Computed values

Calculations on HfZr8 (P6/mmm) with r2SCAN yield a real dielectric function ε1(633 nm) of 4.0 and an ε″(633 nm) of 24.

With r2SCAN, we obtain for ScHfIn2 (P4/mmm) a real dielectric function ε1(633 nm) of 4.4 and an ε″(633 nm) of 17.

Calculations on ThGeTe (I4/mmm) with r²SCAN+rVV10 yield a real dielectric function ε1(633 nm) of 11 and an ε″(633 nm) of 7.4.

Calculations on CaYAuZn (F-43m) with r2SCAN yield a real dielectric function ε1(633 nm) of -2.4 and an ε″(633 nm) of 7.1.

Calculations on Sr2NiPt3Sb4 (P-4m2) with r2SCAN yield a real dielectric function ε1(633 nm) of -3.0 and an ε″(633 nm) of 11.

Calculations on La3Zn3Al (C2/m) with r2SCAN yield a real dielectric function ε1(633 nm) of -4.8 and an ε″(633 nm) of 22.

Calculations on Y2IrPd3In2 (P3m1) with r2SCAN yield a real dielectric function ε1(633 nm) of -4.9 and an ε″(633 nm) of 13.

Calculations on BaRh2Sn2 (Fddd) with r2SCAN yield a real dielectric function ε1(633 nm) of -0.05 and an ε″(633 nm) of 10.